DFT-r2SCAN gives AlTiZr₂ (space group Fm3̄m) a unit cell volume of 322.1 Å³ and a number of atoms in the cell of 16.
DFT-PBEsol predicts that Cd₄Se₃Te (space group Pm3̄m) has a unit cell volume of 188.9 Å³ and a number of formula units Z of 1.
DFT-r2SCAN gives Li5Cr3O8 (space group F222) a unit cell volume (Z = 4) of 532.5 Å³.
DFT-PBEsol gives Sr2NiWO6 (space group P4/mbm) a cell volume (20 atoms) of 239.9 Å³ and a volume per atom of 12.00 Å³.
r2SCAN+U gives FeLi₄NiO₆ (space group C2) a cell volume V of 191.8 Å³ and a number of atoms in the cell of 24.
DFT-r2SCAN gives CrO₄₈Sc₂₃Y₈ (space group P2) a volume of the conventional unit cell of 1005 Å³ and a number of formula units Z of 1.
AM05 predicts that LiO₂V (space group R3̄m) has a cell volume V (hexagonal axes) of 99.24 Å³ and a number of atoms in the cell of 12.
PET-OMat-S (machine-learned potential) gives N₂SrTi (space group I4̄2d) a cell volume of 256.6 Å³, a number of atoms in the cell of 16 and a volume per atom of 16.04 Å³.
DFT-r2SCAN predicts that AsC₁₈Li₅ (space group P6̄m2) has a volume of the conventional unit cell (Z = 1) of 252.0 Å³ and a volume per atom of 10.50 Å³.
MACE-MPA-0 (machine-learned potential) gives ScTaGe4 (space group F222) a unit-cell volume of 404.8 Å³ and a number of atoms in the cell of 24.
HISS predicts that Al₃PtTi₂ (space group Cmmm) has a volume of the unit cell of 182.1 Å³ and a number of formula units Z of 2.
r2SCAN+rVV10 predicts that PtGe₂ (platinum digermanide) (space group Pnnm) has a volume of the unit cell (6 atoms) of 105.0 Å³.
DFT-HSE06 gives ordered CdS₀.₇₅Se₀.₂₅ (space group Cm) a unit cell volume (16 atoms) of 422.2 Å³.
DFT-PBE gives FeS (space group P63/mmc) a unit cell volume of 48.98 Å³ and a number of atoms in the cell of 4.
rVV10 predicts that S₇SeTi₃Zr (space group P3m1) has a unit cell volume of 250.1 Å³, a number of formula units Z of 1 and a volume per atom of 20.84 Å³.
DFT-PBE gives ordered Al₀.₅In₀.₅GaO₃ (space group R3) a conventional cell volume (hexagonal axes) of 318.0 Å³, a number of atoms in the cell of 30 and a volume per atom of 10.60 Å³.
DFT-PBEsol gives CaCo₂Si₂ (space group I4/mmm) a conventional cell volume of 145.1 Å³ and a number of atoms in the cell of 10.
DFT-HSE06 gives As₂Cs₅Cu (space group R3̄m) a unit cell volume (hexagonal axes) of 952.2 Å³ and a number of atoms in the cell of 24.
DFT-r2SCAN gives FeMnNi₆ (space group P4/mmm) a volume of the conventional unit cell (8 atoms) of 88.00 Å³ and a volume per atom of 11.00 Å³.
DFT-r2SCAN gives TlInSeCl6 (space group I-4) a unit-cell volume of 487.1 Å³ and a number of formula units Z of 2.
PET-OMAD-S (machine-learned potential) gives TiIr2In (space group I4/mmm) a conventional cell volume (Z = 2) of 123.6 Å³ and a volume per atom of 15.45 Å³.
DFT-PBEsol predicts that Co₂La₂Mg (space group Cmmm) has a unit cell volume of 228.1 Å³ and a number of atoms in the cell of 10.
SCAN+rVV10 gives Al₂InP₂Sb (space group Imm2) a cell volume (Z = 2) of 292.5 Å³.
PBE0 gives Bi₂₄O₄₁V₂ (space group P222) a conventional cell volume of 1097 Å³ and a number of formula units Z of 1.
DFT-HSE06 predicts that Cd₃Hg₂Se₆Zn (space group P1) has a cell volume (Z = 1) of 336.9 Å³ and a volume per atom of 28.08 Å³.
DFT-r2SCAN predicts that Na₂O₆PdTe (space group P3̄1c) has a cell volume V of 247.2 Å³, a number of atoms in the cell of 20 and a volume per atom of 12.36 Å³.
DFT-r2SCAN predicts that AsB₂P (space group P3m1) has a unit-cell volume (Z = 2) of 101.3 Å³.
DFT-HSE06 predicts that CuInNb₄ (space group I422) has a unit cell volume of 212.4 Å³ and a number of formula units Z of 2.
r2SCANh predicts that Cu₃FeNa₄O₈ (space group P2/m) has a conventional cell volume (Z = 1) of 173.0 Å³.
DFT-HSE06 predicts that HgMgTe₂ (space group Amm2) has a unit cell volume of 1105 Å³ and a number of formula units Z of 8.
r2SCAN+rVV10 gives Cl₆CsRe (space group C2/c) a conventional cell volume (32 atoms) of 863.4 Å³.
DFT-r2SCAN predicts that Mo₂N₆W (space group Pm) has a unit cell volume of 951.3 Å³ and a number of formula units Z of 7.